Simulation summary

| formula | space group | functional | cell volume [Å³] | number of atoms in the cell |
|---|---|---|---|---|
| Mg3NSb | Pm-3m | PBEsol | 81.86 | 5 |